DFT-r2SCAN gives a small electron polaron in SrGa₂As₂ (space group P2/m, monoclinic) (remark: no self-trapped carrier was found) a self-trapping energy EST of 0.00 eV.
DFT-r2SCAN gives a small electron polaron in antifluorite sodium sulfide (remark: no self-trapped carrier was found) a self-trapping energy EST of 0.00 eV.